| Formula | Symmetry | Functional | Result |
|---|---|---|---|
| Pd6Ag2Au | Fmmm | r²SCAN | Bader volume averaged over Pd sites 15.5 Å³; Bader volume averaged over Ag sites 15.1 Å³; Bader volume averaged over Au sites 17.8 Å³ |
| Sr2RhC2 | P-3m1 | r²SCAN | Bader volume averaged over Sr sites 20.8 Å³; Bader volume averaged over Rh sites 31.1 Å³; Bader volume averaged over C sites 16.0 Å³ |
| P2Te2O9 | Cc | r²SCAN | Bader volume averaged over P sites 2.8 Å³; Bader volume averaged over Te sites 15.5 Å³; Bader volume averaged over O sites 15.0 Å³ |
| Ca3Ni2Zn3 | Pnma | r²SCAN | Bader volume averaged over Ca sites 15.0 Å³; Bader volume averaged over Ni sites 22.2 Å³; Bader volume averaged over Zn sites 24.3 Å³ |
| Ba3GeAs4 | Pnma | r2SCAN+rVV10 | Bader volume averaged over Ba sites 28.6 Å³; Bader volume averaged over Ge sites 19.1 Å³; Bader volume averaged over As sites 34.1 Å³ |
| Mg3Rh2Ga | Fd-3m | r²SCAN | Bader volume averaged over Mg sites 7.1 Å³; Bader volume averaged over Rh sites 32.1 Å³; Bader volume averaged over Ga sites 14.5 Å³ |
| Cu2V3(P5TeO20)(PO4) | P1 | r2SCAN+U | Bader volume averaged over Cu sites 11.5 Å³; Bader volume averaged over V sites 7.5 Å³; Bader volume averaged over P sites 2.8 Å³; Bader volume averaged over O sites 14.7 Å³; Bader volume averaged over Te sites 14.8 Å³ |
| C11H11N3O2 | P-1 | r2SCAN+rVV10 | Bader volume averaged over C sites 9.9 Å³; Bader volume averaged over H sites 5.8 Å³; Bader volume averaged over O sites 15.0 Å³; Bader volume averaged over N sites 13.5 Å³ |